CaZnGeO4 (space group I-4) by r2SCAN -> unit cell volume 184.0 Å³, number of formula units Z 2, volume per atom 13.14 Å³
AuBi (space group I4/m, No. 87) by r2SCAN -> unit cell volume (16 atoms) 431.4 Å³, volume per atom 26.96 Å³